DFT results

VSeS (R3̄m, no. 166) (keeping the TaSeS lattice) was studied in PBEsol+DMFT, where its linear specific heat coefficient γ equals 19.053 mJ/(mol K²). AlB2-type vanadium diboride (VB2) was studied in PBEsol+DMFT, where its linear specific heat coefficient γ equals 3.492 mJ/(mol K²). Experiment gives VB2 (P6/mmm) a Sommerfeld coefficient of 4.74 mJ/(mol K²).